{"formula": "CoSi3P3", "sg": "P21, #4", "xc": "r2SCAN", "E(VB) − E(VB−1) [eV]": 0.00}
{"formula": "Li2BaS2", "sg": "I4/mmm, #139", "xc": "r2SCAN", "average volume of lithium atoms by Bader partitioning [Å³]": 3.4, "average volume of barium atoms by Bader partitioning [Å³]": 26.5, "average volume of sulfur atoms by Bader partitioning [Å³]": 34.2}
{"formula": "Na2ZnGe2S6", "sg": "Cc, #9", "xc": "r2SCAN", "energy above the ground-state hull [meV atom⁻¹]": 0.0, "cohesive energy (E_coh) [eV per atom]": 3.50, "mass density [g/cm^3]": 2.91, "observed": "density = 2.947 g/cm³ (monoclinic, calculated from X-ray cell)"}
{"formula": "Na2BeSiO4", "sg": "P21/c, #14", "xc": "r2SCAN", "E(VB) − E(VB−1) [eV]": 0.00}